Simulation summary

formula, space group, case, functional, remark, result
lithium boride (LiB₁₅), "Imma, no. 74", -, r2SCAN, -, "Re ε_r at 633 nm wavelength 11; optical dielectric constant (imaginary part, 633 nm) 2.2"
CaZnTeO₅, "C2/c, no. 15", "Cd_Zn defect, 1/4 substitution", PBEsol, -, substitutional energy 1.4 eV
U-Ni-Zn compound UNi₄Zn, "F4̄3m, no. 216", -, optPBE-vdW, -, "near-Fermi-level density of states (DOS, window half-width ≈ 0.4 eV) 1.622 states/eV per atom"
PbSn2S3, P-3m1, on the lattice of PbSn2Se3, vdW-DF2, -, lowest q = 0 optical phonon frequency ν_opt (minus sign if imaginary) -100.9 cm^-1
Au3GaTe4, I-42m, -, r2SCAN+D4, -, heat of formation -0.1 eV/atom
W3TaS6Te2, Imm2, -, rVV10, -, cell volume per atom 21 Å3/atom
Ca-Cu-Al compound CaCu₂Al, "P6₃/mmc, no. 194", -, r2SCAN, -, magnetic moment per atom 0.0 μ_B/atom
YVO3, Pnma, -, r2SCAN+U, -, pressure coefficient of the highest-frequency mode 5.1 cm-1/GPa; Grueneisen coefficient of the highest-lying vibrational mode 1.53; lowest mode gamma of vibrations at 50 cm-1 or higher 0.67; B 197 GPa
barium vanadium oxide (Ba₂V₃O₉), "P2₁, no. 4", -, r2SCAN+U, -, averaged Ba self-IFC 88 N/m; averaged V self-IFC 676 N/m; averaged O self-IFC 237 N/m
sodium lithium plutonium telluride (Na₃LiPu₂Te₆), "C2/m, no. 12", -, r2SCAN+rVV10, -, energy above the convex hull 59 meV per atom; atomisation energy per atom 3.44 eV/atom; density 5.96 g/cc; formation enthalpy with spin-orbit coupling -1.155 eV/atom
copper nickel vanadium oxide (CuNiVO₄), "Cmcm, no. 63", -, r2SCAN, -, rigidity modulus 55 GPa; modulus of elasticity in tension 148 GPa
GdBi2O4I, P4/mmm, at 600 K, r2SCAN, -, phonon frequency below which 50% of the heat is carried for a grain size of 100 nm 69 cm^-1; phonon frequency below which 90% of the heat is carried for a grain size of 100 nm 308 cm^-1
InGaZnO4, P2/m, "vacancy of Ga next to interstitial H, an ordered alloy", HSE06, the host may rearrange around v_Ga–H_i(+1); the host may rearrange around v_Ga(0); v_Ga can rearrange into a lower defect, "binding energy of the complex (Fermi level at the valence band maximum, positive = bound) 1.64 eV"
barium magnesium chromium oxide (BaMgCr₂O₈), "P3̄m1, no. 164", -, HSE06, -, calculated minimum direct band gap 3.99 eV; bandgap calculated with spin–orbit coupling (SOC) 3.99 eV
thallium titanium oxide (Tl₂TiO₃), "Pnma, no. 62", hole carriers, HSE06 + spin-orbit coupling, -, maximum PF/τ at 300 K 20 ×10¹⁰ W/(m K² s); maximum PF/τ at 600 K 31 ×10¹⁰ W/(m K² s); maximum PF/τ at 900 K 34 ×10¹⁰ W/(m K² s)
Er3Pd4Al4, Immm, -, r2SCAN, -, rigidity modulus 21 GPa; modulus of elasticity in tension 60 GPa
lanthanum silver selenide (La₅AgSe₈), "I4̄, no. 82", -, r2SCAN+rVV10, -, energy above the convex hull 16 meV per atom; atomisation energy per atom 5.39 eV/atom; density 6.48 g/cc
Mn-Ir-Co compound MnIr₂Co, "P4/mmm, no. 123", "neutral Va_Co defect, 32 atoms per supercell", HSE03, -, total spin magnetic moment of the cell 43.2 μ_B; highest spin moment of any atom 3.916 μ_B
Mo-Rh-Al compound Mo₃RhAl₄, "Cmmm, no. 65", -, HSE06, doubtful: it includes the strain energy of another functional's geometry, heat of formation -0.4 eV/atom
Ni₃B (trinickel boride), "R3̄c, no. 167", -, SCAN, -, "near-Fermi-level density of states (DOS, window half-width ≈ 0.2 eV) 0.413 states/eV per atom"
Mg-Rh-Pd-Au compound Mg₄RhPd₂Au, "R3̄m, no. 166", -, r2SCAN, -, average QTAIM charge of Mg 1.59 e; average QTAIM charge of Rh -1.80 e; average QTAIM charge of Pd -1.41 e; average QTAIM charge of Au -1.75 e
RuAl₂(001) [Fddd]/MoTe₂(0001) [P6₃/mmc] heterostructure, -, -, r2SCAN+rVV10 with HSE06 band edges, -, E_v(RuAl₂) - E_v(MoTe₂) 1.01 eV; E_c(RuAl₂) - E_c(MoTe₂) 0.396 eV
palladium germanide (Pd₂Ge), "Pnma, no. 62", (001) surface, r2SCAN, -, electron work function 4.6 eV
BaIrCu2, R3m, -, r2SCAN, -, CIELAB lightness L* 76; a* coordinate in CIELAB color space -2; CIE 1976 b* coordinate -1; C* (CIELAB color) 2
rubidium sodium tungsten fluoride (Rb₂NaWF₆), "Fm3̄m, no. 225", -, r2SCAN+U, -, average QTAIM charge of Rb 0.91 e; average QTAIM charge of Na 0.91 e; average QTAIM charge of W 2.18 e; average QTAIM charge of F -0.82 e
HfN(100) [Fm3̄m]/BaSrTi₂O₆(100) [I4mm] [perovskite (110)], -, -, r2SCAN+rVV10, this method failed a lab check: work of separation, interfacial work of separation 1.96 J m⁻²
YSn2Te4, Cmcm, -, r2SCAN+rVV10, -, principal EFG component V_zz at the Y site 6.98 ×10²¹ V/m²; asymmetry parameter η of the Y EFG tensor 0.46; principal EFG component V_zz at the Sn site -6.42 ×10²¹ V/m²; asymmetry parameter η of the Sn EFG tensor 0.22
C₈H₇ClO₂, "P2₁/c, no. 14", -, r2SCAN+rVV10, -, electron effective mass m* 4.30 m_0
Ca-Ag-Zn compound Ca₃Ag₄Zn₄, "C2/m, no. 12", -, r2SCAN, -, bare Drude plasma energy 5.17 eV; lowest unscreened intraband plasma energy over electric-field directions 4.72 eV; first (lowest) plasmon energy 9.10 eV; localised surface plasmon Q factor (−ε_1/ε_2) for 633 nm light 1.9; solar absorptance α_s (opaque) 20 %; fraction of daylight transmitted by a 10-nm-thick film 40 %
Sr₂AsI, "R3̄m, no. 166", -, HSE06, -, elastic tensor component C13 15.59 GPa; elastic tensor component C33 41.93 GPa; elastic tensor component C44 15.23 GPa; Poisson's ratio ν_H in the Hill approximation 0.243; longitudinal wave velocity of the polycrystalline aggregate 3.429 km/s; v_t (polycrystal) 1.998 km/s
copper titanium oxide (Cu₂TiO₄), "C2/c, no. 15", -, r2SCAN+U+rVV10, -, magnetic moment per atom 0.0 μ_B/atom
LaYBi, I4/mmm, -, r2SCAN+rVV10, -, density of states at the Fermi level 0.77 per eV per atom